Calculated properties

Formula; Symmetry; Case; Method; Work function [eV]
CaMgLaAg; P4mm, no. 99; (110) facet, d_slab = 8.0 Å; r²SCAN+SOC; 3.04
V2Mo2Al3; R-3m, no. 166; (0001) facet, d_slab = 12.3 Å; PBEsol+SOC; 4.37
PtV2S6; C2/m, no. 12; sheet, 2-layer stack; r2SCAN; 5.64
BaTa4O6; P4/mmm; (101) surface, ending in TaO2 over BaTa; r2SCAN; 2.86